First-principles data

| formula | symmetry | theory | result |
|---|---|---|---|
| Al5 As4 Ga1 P2 | Cm | PET-OMat-S (machine-learned potential) | cell volume 543.0 Å³; number of formula units Z 2 |
| B1 La1 O6 Sc2 | R32 | SevenNet-l3i5 (machine-learned potential) | cell volume (hexagonal axes) 364.3 Å³; number of atoms in the cell 30 |
| anti-Ruddlesden–Popper Ca4Bi2O | - | r²SCAN | cell volume 370.3 Å³; number of formula units Z 2 |
| N8 Sc3 Ti5 | R-3m | r²SCAN+rVV10 | cell volume (hexagonal axes) 481.4 Å³; number of atoms in the cell 48 |
| Hf2 Mn4 Si5 | Ibam | GGA-PBE | cell volume 593.6 Å³; number of formula units Z 4 |
| Nb5Si3 | I4/mcm | r²SCAN | cell volume 515.2 Å³; number of formula units Z 4 |
| marcasite-type cobalt diantimonide | - | PET-MAD-S 1.6 (machine-learned potential) | cell volume (6 atoms) 121.3 Å³ |
| barium fluoride (BaF2) | P-62m | optB88-vdW | cell volume (Z = 3) 161.2 Å³ |
| S1 Se2 Te3 Zn6 | P3m1 | r²SCAN | cell volume 300.4 Å³; number of formula units Z 1; volume per atom 25.04 Å³ |
| Ga1 Nb3 Sn3 Zr2 | P6_3/mcm | GGA-PBE | cell volume (18 atoms) 358.2 Å³ |
| C1 Nb2 O1 | P-6m2 | GGA-PBE | cell volume 45.49 Å³; number of formula units Z 1; volume per atom 11.37 Å³ |
| Bi1 Ni2 O7 Y1 | Imma | r²SCAN+U | cell volume 490.2 Å³; number of atoms in the cell 44; volume per atom 11.14 Å³ |
| NiAs-type manganese arsenide | - | r²SCAN | cell volume 69.44 Å³; number of formula units Z 2; volume per atom 17.36 Å³ |
| Ca(SCN)Cl | Pnma | r²SCAN+rVV10 | cell volume 374.0 Å³; number of atoms in the cell 20; volume per atom 18.70 Å³ |
| Fe8 Hf3 Ti1 | R3m | PET-OMat-S (machine-learned potential) | cell volume (hexagonal axes) 493.3 Å³; number of formula units Z 3 |
| Cu1 Nb11 | Immm | HSE | cell volume 419.2 Å³; number of atoms in the cell 24; volume per atom 17.47 Å³ |